DFT results

compound	symmetry	case	theory	remark	result
LiTiV₂S₄	P-3m1	-	r2SCAN	the magnetic order is undecided	maximum local moment m_max 2.02 μ_B; volume magnetization μ0M 0.09 T; Fermi-level spin polarization magnitude 83 %; energy by which FM order is favored over the best competing order -61.3 meV per magnetic atom
Zr₃N	R-3c	-	r2SCAN	-	enthalpy of formation -1.03 eV atom⁻¹
TlV3O6(SeO3)2	P63	-	r²SCAN+rVV10	-	bulk/shear modulus ratio 1.76; longitudinal sound velocity vL 4.11 km/s; transverse acoustic velocity 2.33 km/s; Debye sound velocity vD 2.59 km/s; Debye temp. 324 K; κL,min 0.86 W/mK
I41/amd Mo2N(101) on Pca21 ZrO2(210)	-	-	r²SCAN+rVV10	this method failed a lab check: work of separation	work of interfacial separation 2.37 J/m2
Fr₃Y(AsO₄)₂	P-3m1	-	HSE06	-	calculated bandgap energy 5.55 eV
Ag₂Al₂Te₃Se	C2	-	r²SCAN+rVV10 and r²SCAN	signs depend on the cell's orientation	piezoelectric charge coefficient d34 4.9 pC/N; piezoelectric charge coefficient d36 4.8 pC/N
Mg₂ReN₃	C2/m	-	r2SCAN	the magnetic order is undecided	maximum local moment m_max 0.18 μ_B; volume magnetization μ0M 0.00 T; Fermi-level spin polarization magnitude 0.00 %; energy by which FM order is favored over the best competing order 0.0 meV per magnetic atom
YbNiGe	Pnma	-	r2SCAN	-	partial DOS of Yb 5d states at EF per eV and Yb atom 0.44; partial DOS of Yb 4f states at EF per eV and Yb atom 1.43; partial DOS of Ni 3d states at EF per eV and Ni atom 0.64; partial DOS of Ge 4s states at EF per eV and Ge atom 0.029; partial DOS of Ge 4p states at EF per eV and Ge atom 0.59
C4H14O6P2Sn	P21/c	holes	HSE06 + spin-orbit coupling	The holes are so heavy that they may hop rather than move in bands, which the calculation assumes	peak τ-scaled power factor σS²/τ at room temperature 6.8 ×10¹⁰ W/(m K² s); peak τ-scaled power factor σS²/τ at 600 K 7.7 ×10¹⁰ W/(m K² s); peak τ-scaled power factor σS²/τ at 900 K 7.1 ×10¹⁰ W/(m K² s)
K₂CaZn₂Se₄	C2/m	-	r²SCAN+rVV10	-	m*h,b 0.34 m₀; effective mass of holes at 6° to the c-axis 2.2 m₀; m* of holes at 6° from the normal to (100) 11 m₀
LaGaOSe₂	Pca2₁	-	HSE06	-	calculated bandgap energy 2.61 eV
LiGdP2S6	P-1	-	r2SCAN	-	electric field gradient Vzz at Li -0.12 ×10²¹ V/m²; Li-site field-gradient asymmetry parameter 0.86; Li quadrupolar coupling constant CQ (absolute value) 0.116 MHz; highest Li NQR frequency 0.065 MHz; electric field gradient Vzz at Gd -8.22 ×10²¹ V/m²; Gd-site field-gradient asymmetry parameter 0.62